Computed values

r2SCAN meta-GGA predicts that Sr2Ag3AuZn4 [P-4m2] has an electronic DOS at the Fermi energy of 0.45 per eV per atom.
r2SCAN meta-GGA predicts that SrP3 [C2/m] has an electronic DOS at the Fermi energy of 0.006 per eV per atom.
r2SCAN meta-GGA predicts that Pd3SnTe [Pmc21] has an electronic DOS at the Fermi energy of 0.45 per eV per atom.
r2SCAN meta-GGA gives Nb2CoNi3 [P63/mmc] an electronic DOS at the Fermi energy of 1.29 per eV per atom.
r2SCAN meta-GGA gives LaFeSi2 [P-1] an electronic DOS at the Fermi energy of 0.42 per eV per atom.
r2SCAN meta-GGA predicts that Mg5Ag6Ga [Immm] has an electronic DOS at the Fermi energy of 0.26 per eV per atom.
r2SCAN+U predicts that Cr2O3F [Imma] has an electronic DOS at the Fermi energy of 0.29 per eV per atom.
r2SCAN meta-GGA gives Ti7TaN8 [Fm-3m] an electronic DOS at the Fermi energy of 0.39 per eV per atom.
r2SCAN meta-GGA predicts that La3Rh3Ga2 [Cmcm] has an electronic DOS at the Fermi energy of 0.48 per eV per atom.
r2SCAN meta-GGA gives pentaniobium trisilicide [I4/mcm] an electronic DOS at the Fermi energy of 0.47 per eV per atom.
r2SCAN meta-GGA gives Pt2Al3 [P-3m1] an electronic DOS at the Fermi energy of 0.17 per eV per atom.
r2SCAN meta-GGA predicts that La2Ni4ZnSb3 [P-4m2] has an electronic DOS at the Fermi energy of 0.51 per eV per atom.